Computed values

## tetragonal Ru5Al4Si in P4/mmm, No. 123
DFT (r2SCAN) results
shear modulus: 123 GPa
Young's modulus: 314 GPa
Poisson ratio: 0.28
density: 8.17 g/cm³
hydrostatic bulk modulus: 233 GPa
universal anisotropy index: 0.03

## rhombohedral CaSc3(BO3)4 in R32, No. 155
DFT (r2SCAN) results
shear modulus: 50.3 GPa
Young's modulus: 135 GPa
Poisson ratio: 0.34
density: 3.09 g/cm³
hydrostatic bulk modulus: 134 GPa
universal anisotropy index: 2.0

## tetragonal TiPdZn in I4mm, No. 107
DFT (r2SCAN) results
shear modulus: 39.8 GPa
Young's modulus: 110 GPa
Poisson ratio: 0.38
density: 8.15 g/cm³
hydrostatic bulk modulus: 148 GPa
universal anisotropy index: 17

## monoclinic Ti7In3 in C2/m, No. 12
DFT (r2SCAN) results
shear modulus: 47 GPa
Young's modulus: 123 GPa

## MgNiP in Pnma
DFT (r2SCAN) results
shear modulus: 60.3 GPa
Young's modulus: 156 GPa
Poisson ratio: 0.30
density: 4.70 g/cm³
hydrostatic bulk modulus: 128 GPa
universal anisotropy index: 0.54

## Zr2Be2Te in P-6m2
DFT (r2SCAN) results
shear modulus: 70.2 GPa
Young's modulus: 173 GPa

## orthorhombic SrCa2Pd in Cmcm, No. 63
DFT (r2SCAN) results
shear modulus: 11.9 GPa
Young's modulus: 30.6 GPa
Poisson ratio: 0.28
density: 3.35 g/cm³
hydrostatic bulk modulus: 22.4 GPa
universal anisotropy index: 0.93

## cubic LiCo2S4 in Fd-3m, No. 227
DFT (r2SCAN) results
shear modulus: 11 GPa
Young's modulus: 32 GPa

## cubic ZrIrBi in F-43m, No. 216
DFT (r2SCAN) results
shear modulus: 62.9 GPa
Young's modulus: 165 GPa
Poisson ratio: 0.31
density: 12.2 g/cm³
hydrostatic bulk modulus: 146 GPa
universal anisotropy index: 0.01

## tetradymite-type Bi2TeSe2
r²SCAN+rVV10 results
shear modulus: 19.7 GPa
Young's modulus: 49.2 GPa
Poisson ratio: 0.25
density: 7.55 g/cm³
hydrostatic bulk modulus: 30.0 GPa
universal anisotropy index: 1.6
experiment: density 7.94 g/cm³ (skippenite, calculated from X-ray cell)

## BaSr5Mg6 in Cmmm
DFT (r2SCAN) results
shear modulus: 11.4 GPa
Young's modulus: 28.7 GPa
Poisson ratio: 0.26
density: 2.64 g/cm³
hydrostatic bulk modulus: 19.7 GPa
universal anisotropy index: 2.6

## monoclinic C12H14N6O in Cc, No. 9
r²SCAN+rVV10 results
shear modulus: 4.2 GPa
Young's modulus: 11.1 GPa
Poisson ratio: 0.34
density: 1.39 g/cm³
hydrostatic bulk modulus: 11.4 GPa
universal anisotropy index: 1.5

## rhombohedral BaCr6S8 in R-3, No. 148
DFT (r2SCAN) results
shear modulus: 32.5 GPa
Young's modulus: 81.7 GPa
Poisson ratio: 0.26
density: 3.99 g/cm³
hydrostatic bulk modulus: 54.1 GPa
universal anisotropy index: 0.40

## hexagonal Hf3NiRhAuAl3 in P-6, No. 174
DFT (r2SCAN) results
shear modulus: 81.8 GPa
Young's modulus: 209 GPa
Poisson ratio: 0.28
density: 10.7 g/cm³
hydrostatic bulk modulus: 159 GPa
universal anisotropy index: 0.51

## rhombohedral NaSbTe2 in R-3m, No. 166
r²SCAN+rVV10 results
shear modulus: 20 GPa
Young's modulus: 51 GPa

## Pr(HF)(BF4)2F in P21/m
DFT (r2SCAN) results
shear modulus: 19.9 GPa
Young's modulus: 51.5 GPa
Poisson ratio: 0.30
density: 3.41 g/cm³
hydrostatic bulk modulus: 41.4 GPa
universal anisotropy index: 1.4

## HfTiSnO6 in P42nm
DFT (r2SCAN) results
shear modulus: 107 GPa
Young's modulus: 276 GPa
Poisson ratio: 0.29
density: 6.96 g/cm³
hydrostatic bulk modulus: 219 GPa
universal anisotropy index: 1.5

## monoclinic La6BiTe5 in C2/m, No. 12
r²SCAN+rVV10 results
shear modulus: 26.8 GPa
Young's modulus: 69.8 GPa
Poisson ratio: 0.30
density: 6.81 g/cm³
hydrostatic bulk modulus: 59.4 GPa
universal anisotropy index: 4.5

## open-framework silicon (Si24)
DFT (r2SCAN) results
shear modulus: 52 GPa
Young's modulus: 130 GPa
experiment: Si (Fd-3m): shear modulus 66.6 GPa (isotropic aggregate from single-crystal data), Young's modulus 170 GPa (single crystal, bulk value)

## monoclinic KCoSe2 in C2/c, No. 15
r²SCAN+rVV10 results
shear modulus: 11 GPa
Young's modulus: 29 GPa

## tetragonal Ca2LaY in P4mm, No. 99
DFT (r2SCAN) results
shear modulus: 14.3 GPa
Young's modulus: 35.7 GPa
Poisson ratio: 0.25
density: 3.25 g/cm³
hydrostatic bulk modulus: 23.4 GPa
universal anisotropy index: 1.5

## orthorhombic HfZr3Ge2 in Fmm2, No. 42
DFT (r2SCAN) results
shear modulus: 93.5 GPa
Young's modulus: 226 GPa
Poisson ratio: 0.21
density: 8.34 g/cm³
hydrostatic bulk modulus: 130 GPa
universal anisotropy index: 0.11

## rhombohedral BiInTe2 in R3m, No. 160
r²SCAN+rVV10 results
shear modulus: 14.2 GPa
Young's modulus: 36.2 GPa
Poisson ratio: 0.28
density: 7.03 g/cm³
hydrostatic bulk modulus: 27.0 GPa
universal anisotropy index: 0.39

## monoclinic Pd7Se2 in P2_1/c, No. 14
DFT (r2SCAN) results
shear modulus: 32.6 GPa
Young's modulus: 91.0 GPa
Poisson ratio: 0.40
density: 10.5 g/cm³
hydrostatic bulk modulus: 144 GPa
universal anisotropy index: 0.57

## rhombohedral La8PSe4S3 in R-3m, No. 166
r²SCAN+rVV10 results
shear modulus: 41.7 GPa
Young's modulus: 106 GPa
Poisson ratio: 0.28
density: 5.98 g/cm³
hydrostatic bulk modulus: 78.9 GPa
universal anisotropy index: 2.0

## SrLa2Te3 in P-3m1
r²SCAN+rVV10 results
shear modulus: 25.0 GPa
Young's modulus: 64.4 GPa
Poisson ratio: 0.29
density: 5.96 g/cm³
hydrostatic bulk modulus: 50.2 GPa
universal anisotropy index: 3.1

## monoclinic Sc3ReSi3 in P2_1/c, No. 14
DFT (r2SCAN) results
shear modulus: 79 GPa
Young's modulus: 197 GPa

## orthorhombic KGeNbO5 in Pna2_1, No. 33
r²SCAN+rVV10 results
shear modulus: 41 GPa
Young's modulus: 102 GPa

## tetragonal IrPtSi4 in I4_1/amd, No. 141
DFT (r2SCAN) results
shear modulus: 37.7 GPa
Young's modulus: 106 GPa
Poisson ratio: 0.40
density: 8.88 g/cm³
hydrostatic bulk modulus: 184 GPa
universal anisotropy index: 1.5

## YNiAl5 in P4/mmm
DFT (r2SCAN) results
shear modulus: 73.1 GPa
Young's modulus: 175 GPa
Poisson ratio: 0.20
density: 3.91 g/cm³
hydrostatic bulk modulus: 97.3 GPa
universal anisotropy index: 0.18

## orthorhombic V2CoPt3 in Cmmm, No. 65
DFT (r2SCAN) results
shear modulus: 116 GPa
Young's modulus: 295 GPa
Poisson ratio: 0.27
density: 14.7 g/cm³
hydrostatic bulk modulus: 215 GPa
universal anisotropy index: 0.91

## monoclinic KTl2Fe3O6 in P2_1, No. 4
r²SCAN+rVV10 results
shear modulus: 16 GPa
Young's modulus: 43 GPa